Computed values

* beta-Sr2SiO4 in P21/c: r²SCAN, at 300 K with vibrations equilibrium volume at 300 K (r2SCAN + phonons) 14.17 Å3/atom
* Ta2Co6B in Fm-3m: r²SCAN, at 300 K with vibrations equilibrium volume at 300 K (r2SCAN + phonons) 11.23 Å3/atom
* As1 V1 in Cmcm, no. 63: r²SCAN, at 300 K with vibrations equilibrium volume at 300 K (r2SCAN + phonons) 16.55 Å3/atom
* B1 Cu2 In1 Se4 in I-42m, no. 121: r²SCAN, at 300 K with vibrations equilibrium volume at 300 K (r2SCAN + phonons) 20.61 Å3/atom
* B2 Co1 Mn1 in Pmn21, no. 31: r²SCAN, at 300 K with vibrations equilibrium volume at 300 K (r2SCAN + phonons) 8.12 Å3/atom
* O1 S1 Si1 in I-43m, no. 217: r²SCAN, at 300 K with vibrations equilibrium volume at 300 K (r2SCAN + phonons) 24.92 Å3/atom